Calculated properties

Within MACE-MPA-0 (machine-learned potential), Au3GeSr2 (R-3m) is found to have a minimum optical phonon frequency ω_min at the Γ point (imaginary modes negative) of 12.04 1/cm. Ge(SO4)2·2H2O (P21/c) was studied in r2SCAN with spin–orbit coupling, where its spin-splitting energy ΔE (VB) equals 0.00 meV, its valence-band spin-splitting constant equals 0.00 eV Å, its CB spin splitting equals 0.00 meV and its coefficient α of the linear-in-k spin splitting in the conduction band equals 0.00 eV Å. Within r2SCAN, Ag2Al3Ni (P3m1) is found to have a volume per atom of 15.2 Å^3/atom. Within r2SCAN, Cu3PS4 (Pmn21) is found to have a Pugh ratio (K/G) of 2.24, a v_l of 5.75 km/s, a v_t of 3.04 km/s, an average sound velocity of 3.40 km/s, a θ_D of 392 K and a minimum lattice thermal conductivity κ_min of 0.99 W m-1 K-1. Hole self-trapping in Al2InP3 (Cc) was studied in r2SCAN (remark: no self-trapped carrier was found), where its self-trapping energy equals 0.00 eV. Within the study of a defect (r2SCAN+rVV10, against HSE06's band edges), the aluminum interstitial (Al_i) in IPrTe (Pmmn) is found to have a defect formation energy E_f (E_F at midgap, most favorable chemical potentials) of 1.11 eV and an interstitial formation energy at mid-gap (elemental reference) of 1.11 eV. Within r2SCAN with HSE06 band edges, a missing nitrogen atom (v_N) in N2OZr2 (P1) (site at 0.49 0.8 0.52, multiplicity 1, Wyckoff letter a) (remark: further charges may be stable) is found to have an ε(3+/2+) − E_v of 1.51 eV, an E_c − ε(3+/2+) of 1.14 eV, an ε(2+/+) − E_v of 2.03 eV and an E_c − ε(2+/+) of 0.62 eV. Cu6Si2Y (P4/mmm) was studied in r2SCAN, where its K_0 equals 136 GPa. Au3Cu3Pd2 (P2/m) was studied in PBEsol+DMFT, where its calculated E_g equals 0.00 eV. IrPt (P4/nmm) was studied in r2SCAN, where its color coordinate L* equals 90, its CIE 1976 a* coordinate equals 0.00, its b* coordinate in CIELAB colour space equals 2 and its CIELAB chroma equals 2. Within r2SCAN+rVV10, C10H12N2O4Zn (P2/c) is found to have a C 2p PDOS per atom integrated over occupied states of 2.7, a barycentre of the filled part of the C 2p band referenced to the valence band edge E_v of -4.43 eV, an O 2p PDOS per atom integrated over occupied states of 4.8 and a barycentre of the filled part of the O 2p band referenced to the valence band edge E_v of -2.64 eV. Within r2SCAN, the Ni2Pd3(10-10) surface (P-3m1) is found to have an E_surf of 1.70 J m⁻². Within r2SCAN+rVV10, a film of orthorhombic AlInN2 (110) [wurtzite (10-10)] on rhombohedral TlErS2 (0001) is found to have a work of separation of 0.36 J m⁻², a shortest interatomic distance across the interface of 2.96 Å and an interface dipole Δ of 0.17 eV. Within r2SCAN, Ge2IrMg4Ru (P-6m2) is found to have a ρ (I ∥ a) at 300 K of 22 μΩ·cm and a c-axis resistivity at 300 K of 97 μΩ·cm. Hf6InZn5 (Immm) was studied in r2SCAN, where its spectral width of the indefinite-permittivity range equals 0.00 eV and its avg. Im ε_inter for λ from 800 to 2500 nm equals 39. AgCdCuSe4Si (I-4) was studied in r2SCAN, where its Si–Se nearest-neighbor distance equals 2.30 Å, its Cu–Se nearest-neighbor distance equals 2.41 Å, its Ag–Se nearest-neighbor distance equals 2.63 Å and its Cd–Se nearest-neighbor distance equals 2.69 Å. C10H16N2O8Pd (P1) was studied in r2SCAN+rVV10, where its E_hull equals 139 meV atom⁻¹, its energy of cohesion equals 4.67 eV per atom and its crystallographic density D_x equals 2.17 g/cm3. Within r2SCAN+U, CrO4Ta (Cmmm) is found to have a mean Cr spin magnetic moment including the spin polarization it induces of 3 μ_B. a film of orthorhombic Ta5B6 (010) on half-Heusler HoNiSb (100) was studied in r2SCAN+rVV10, where its shortest interatomic distance across the interface equals 1.97 Å. Within HSE06, Ba3NiIr2O9 (P63/mmc) is found to have a maximum absolute site-projected moment within Ni spheres of 1.76 μ_B, a maximum absolute site-projected moment within Ir spheres of 0.89 μ_B and a maximum absolute site-projected moment within O spheres of 0.23 μ_B. Within r2SCAN+rVV10, RbZnRuCl6 (P312) is found to have an E_hull of 46 meV atom⁻¹, an energy of cohesion of 3.24 eV per atom and a crystallographic density D_x of 3.14 g/cm3. Within PBE0, Si vacancy in Si2N2O (Cmc21) (remark: the host may rearrange around v_Si(-2); v_Si can rearrange into a lower defect) is found to have an ε(0/2−) − E_v of 3.05 eV. Within r2SCAN with spin–orbit coupling, CB electrons in BBa3O3Sb (P63/mmc) is found to have a Seebeck coefficient at 300 K and a carrier concentration of 1e+18 cm⁻³ of -596 μV/K and a Seebeck coefficient at 300 K and a carrier concentration of 1e+19 cm⁻³ of -399 μV/K. GdO4Sb (P21/c) was studied in r2SCAN, where its E_form equals -2.57 eV per atom. AlIn3N3Sb (Pmm2) was studied in HSE06, where its minimum optical phonon frequency ω_min at the Γ point (imaginary modes negative) equals 72.01 1/cm. Within an optimally tuned hybrid (PBE-based, with a spin-orbit correction), Mg3TeSe2 (Cmc21) is found to have a calculated difference between the minimum direct gap and the fundamental gap with the optimally tuned hybrid functional of 0.00 eV. Co2MnSe4 (Fd-3m) was studied in r2SCAN, where its EFG tensor eigenvalue V_zz for Co equals -1.71 ×10²¹ V/m², its asymmetry parameter η of the Co EFG tensor equals 0.00, its modulus of the cobalt nuclear quadrupole coupling e²Qq/h equals 17.4 MHz, its position of the highest-frequency peak in the cobalt NQR spectrum equals 3.72 MHz, its EFG tensor eigenvalue V_zz for Mn equals 0.00 ×10²¹ V/m² and its EFG tensor eigenvalue V_zz for Se equals -1.23 ×10²¹ V/m². Cs2Po2Zn (Ibam) was studied in r2SCAN+rVV10 shifted to the HSE06 gap, where its calculated excess of the optical onset over the energy gap equals 0.12 eV, its direct-transition absorption onset at α = 10 × 10⁴ cm⁻¹ equals 2.89 eV, its α_dir(589 nm) equals 0.00 per μm and its theoretical maximum power conversion efficiency of a 0.5 μm thick solar cell from direct absorption equals 16.1 %. Ag5CaO6Sb (P-31c) was studied in r2SCAN, where its electron effective mass m* equals 0.43 m_e. CMn6NSn2 (P4/mmm) was studied in r2SCAN, where its modulus of elasticity in shear equals 61.2 GPa, its elastic modulus (E) equals 152 GPa, its Poisson's coefficient ν equals 0.24, its crystallographic density D_x equals 7.10 g/cm3, its bulk modulus (K) equals 98.9 GPa and its universal anisotropy factor A_U equals 0.14. O6Pa2Y (Immm) was studied in r2SCAN, where its Fermi-level DOS including spin-orbit effects equals 0.63 per eV per atom. Within r2SCAN+rVV10 with HSE06 band edges, a missing indium atom (v_In) in ordered In0.5Al0.5As (R3m) (remark: further charges may be stable) is found to have a zero-phonon transition energy for hole capture by the q = 0 defect of 0.78 eV, a lattice reorganization energy λ (h⁺ capture, initial q = 0) of 0.25 eV, an avg. phonon energy (h⁺ capture at q = 0) of 17 meV, a S (Huang–Rhys, lower bound) for h⁺ capture at q = 0 of 14.5, a classical nonradiative hole-trapping barrier (defect charge 0 before capture) of 0.29 eV and a free-to-bound emission peak (radiative hole capture, initial q = 0) of 0.53 eV.